crystal & symmetry & system & method & remark & cleavage energy E$_{cl}$ [J m-2] \\
\hline
rhombohedral BiSbSe$_3$ & R3m & two-dimensional (2D) nanosheet, 2 ML & PBE+D3(BJ) & - & 0.41 \\
trigonal GaScS$_3$ & P3m1 & two-dimensional (2D) nanosheet, 2 ML & PBE+D3(BJ) & - & 0.56 \\
hexagonal ordered In$_{0.5}$Ga$_{0.5}$Se & P6$_3$mc & two-dimensional (2D) nanosheet, 1 monolayer & PBE+D3(BJ) & - & 0.30 \\
monoclinic MoCoS$_2$Se$_2$ & Cm & two-dimensional (2D) nanosheet, 2 ML & LDA & - & 0.40 \\
triclinic Zr$_3$Se$_2$S$_4$ & P$\bar{1}$ & two-dimensional (2D) nanosheet, 2 ML & PBE+D3(BJ) & - & 0.43 \\
alpha-SnO & P4/nmm & two-dimensional (2D) nanosheet, 1 monolayer & optB88-vdW & - & 0.47 \\
hexagonal ordered GaSe$_{0.5}$S$_{0.5}$ & P6$_3$mc & two-dimensional (2D) nanosheet, 3 ML & PBE+D3(BJ) & - & 0.31 \\
tetragonal FeTe & - & two-dimensional (2D) nanosheet, 3 ML & PBE+D3(BJ) & - & 0.62 \\
rhombohedral ordered InSe$_{0.5}$S$_{0.5}$ & R3m & two-dimensional (2D) nanosheet, 1 monolayer & SevenNet-0+D3(BJ) (machine-learned potential) & - & 0.28 \\
γ-GaSe & R3m & two-dimensional (2D) nanosheet, 1 monolayer & r2SCAN+D3(BJ) & - & 0.26 \\
Sb2Se3 & Pnma & sheet, 2 layers & SevenNet-l3i5+D3(BJ) (machine-learned potential) & - & 0.53 \\
monoclinic ordered MoS$_{0.5}$Se$_{1.5}$ & Cm & two-dimensional (2D) nanosheet, 2 ML & PBE+D3(BJ) & - & 0.57 \\
BN & P-6m2 & sheet, 4 layers & LDA & - & 0.19 \\
rhombohedral Bi2Se3 & R-3m & sheet, 3 layers & PBE+D3(BJ) & - & 0.41 \\
monoclinic ordered WS$_{1.25}$Se$_{0.75}$ & Cm & two-dimensional (2D) nanosheet, 2 ML & PBE+D3(BJ) & - & 0.61 \\
monoclinic Si$_3$C$_5$ & Cm & two-dimensional (2D) nanosheet, 2 ML & LDA & - & 0.25 \\
Fe2PCl & P4mm & sheet, 4 layers & LDA & doubtful & 0.43 \\
alpha-GeSe & Pnma & two-dimensional (2D) nanosheet, 1 monolayer & LDA & doubtful & 0.41 \\
monoclinic W$_3$NbS$_8$ & Cm & two-dimensional (2D) nanosheet, 1 monolayer & PBE+D3(BJ) & - & 0.60 \\
monoclinic Mo$_3$S$_4$SeTe & Cm & two-dimensional (2D) nanosheet, 2 ML & PET-OMat-S+D3(BJ) (machine-learned potential) & - & 0.54 \\
TaS2 & R-3m & sheet, 2 layers & vdW-DF2 & - & 0.32 \\
rhombohedral Bi$_2$Te$_3$ & R$\bar{3}$m & two-dimensional (2D) nanosheet, 1 monolayer & PBE+D3(BJ) & - & 0.47 \\
rhombohedral CdCl$_2$ & R$\bar{3}$m & two-dimensional (2D) nanosheet, 4 ML & PBE+D3(BJ) & - & 0.20 \\
1T-PtSSe & - & two-dimensional (2D) nanosheet, 4 ML & rev-vdW-DF2 & - & 0.51 \\